Computed values

cubic KBi4 intermetallic in F-43m (element: K) was studied in a learned potential, harmonic, on a structure that the potential relaxed and DFT didn't, where its ω_upper/ω_lower of the lowest phonon gap (MLIP, 1 if none) equals 1, its ZPE (MLIP) equals 10.8 meV atom⁻¹, its vibrational contribution to the entropy at T = 298 K (ML potential) equals 298.0 J/(mol K), its MLIP-predicted mean potassium phonon frequency equals 88 cm⁻¹ and its one-dimensional root-mean-square displacement of potassium at 298 K (MLIP) equals 0.189 angstrom.
tetragonal beryllium zinc tin antimonide BeZnSn2Sb4 in P-42m was studied in PET-OMAD, harmonic (on a structure that the potential relaxed and DFT didn't), where its ω_upper/ω_lower of the lowest phonon gap (MLIP, 1 if none) equals 1.79, its ZPE (MLIP) equals 29.3 meV atom⁻¹, its vibrational contribution to the entropy at T = 298 K (ML potential) equals 313.6 J/(mol K) and its lattice specific heat C_v at 298 K (harmonic phonons, ML potential) equals 186.4 J/(mol K).
hexagonal hafnium iridium germanide HfIrGe in P-62m was studied in a learned potential, harmonic, on a structure that the potential relaxed and DFT didn't, where its ω_upper/ω_lower of the lowest phonon gap (MLIP, 1 if none) equals 1.06, its ZPE (MLIP) equals 28.6 meV atom⁻¹ and its vibrational contribution to the entropy at T = 298 K (ML potential) equals 108.6 J/(mol K).
Within a learned potential, harmonic, on a structure that the potential relaxed and DFT didn't, rhombohedral thallium calcium fluoride TlCaF3 in R-3 is found to have an ω_upper/ω_lower of the lowest phonon gap (MLIP, 1 if none) of 1.03, a ZPE (MLIP) of 35.5 meV atom⁻¹ and a vibrational contribution to the entropy at T = 298 K (ML potential) of 178.0 J/(mol K).
Within a learned potential, harmonic, on a structure that the potential relaxed and DFT didn't, Fe2IrSi in F-43m is found to have an ω_upper/ω_lower of the lowest phonon gap (MLIP, 1 if none) of 1.34, a ZPE (MLIP) of 39.7 meV atom⁻¹ and a vibrational contribution to the entropy at T = 298 K (ML potential) of 111.2 J/(mol K).
Within a learned potential, harmonic, on a structure that the potential relaxed and DFT didn't, cubic cesium thallium tin bromide CsTlSnBr6 in F-43m (element: Tl) is found to have an ω_upper/ω_lower of the lowest phonon gap (MLIP, 1 if none) of 1.11, a ZPE (MLIP) of 17.3 meV atom⁻¹, a vibrational contribution to the entropy at T = 298 K (ML potential) of 476.1 J/(mol K) and a MLIP-predicted mean thallium phonon frequency of 17 cm⁻¹.
orthorhombic lithium aluminum disulfide (LiAlS2) in Pna2_1 was studied in a learned potential, harmonic, on a structure that the potential relaxed and DFT didn't, where its ω_upper/ω_lower of the lowest phonon gap (MLIP, 1 if none) equals 1.19, its ZPE (MLIP) equals 55.5 meV atom⁻¹ and its vibrational contribution to the entropy at T = 298 K (ML potential) equals 87.2 J/(mol K).
Within a learned potential, harmonic, on a structure that the potential relaxed and DFT didn't, ullmannite-type PdSbS in P2_13 is found to have an ω_upper/ω_lower of the lowest phonon gap (MLIP, 1 if none) of 1.17, a ZPE (MLIP) of 32.4 meV atom⁻¹ and a vibrational contribution to the entropy at T = 298 K (ML potential) of 98.7 J/(mol K).
Within a learned potential, harmonic, on a structure that the potential relaxed and DFT didn't, monoclinic SnIr2Se2S in Pm (element: Sn) is found to have an ω_upper/ω_lower of the lowest phonon gap (MLIP, 1 if none) of 1.11, a ZPE (MLIP) of 35.2 meV atom⁻¹, a vibrational contribution to the entropy at T = 298 K (ML potential) of 188.4 J/(mol K), a MLIP-predicted mean tin phonon frequency of 154 cm⁻¹ and a one-dimensional root-mean-square displacement of tin at 298 K (MLIP) of 0.076 angstrom.
Within a learned potential, harmonic, on a structure that the potential relaxed and DFT didn't, orthorhombic cobalt nickel beryllium silicide Co2NiBe2Si in Cmcm (element: Ni) is found to have an ω_upper/ω_lower of the lowest phonon gap (MLIP, 1 if none) of 1.1, a ZPE (MLIP) of 60.9 meV atom⁻¹, a vibrational contribution to the entropy at T = 298 K (ML potential) of 110.4 J/(mol K), a MLIP-predicted mean nickel phonon frequency of 220 cm⁻¹ and a one-dimensional root-mean-square displacement of nickel at 298 K (MLIP) of 0.061 angstrom.
orthorhombic strontium nickel oxide SrNi3O6 in Cmcm (element: Ni) was studied in a learned potential, harmonic, on a structure that the potential relaxed and DFT didn't, where its ω_upper/ω_lower of the lowest phonon gap (MLIP, 1 if none) equals 1.02, its ZPE (MLIP) equals 74.6 meV atom⁻¹, its vibrational contribution to the entropy at T = 298 K (ML potential) equals 160 J/(mol K), its MLIP-predicted mean nickel phonon frequency equals 327 cm⁻¹ and its one-dimensional root-mean-square displacement of nickel at 298 K (MLIP) equals 0.060 angstrom.
Within a learned potential, harmonic, on a structure that the potential relaxed and DFT didn't, KLiZnCl4 in I-4 is found to have an ω_upper/ω_lower of the lowest phonon gap (MLIP, 1 if none) of 1.27, a ZPE (MLIP) of 32.0 meV atom⁻¹ and a vibrational contribution to the entropy at T = 298 K (ML potential) of 248.5 J/(mol K).